Computed values

AsLi (P21/c) was studied in PBEsol, where its cell volume V equals 282.6 Å³, its number of atoms in the cell equals 16 and its volume per atom equals 17.66 Å³.
Within r²SCAN+U, Cr8F48SnTi7 (I4/mmm) is found to have a cell volume V (128 atoms) of 2004 Å³.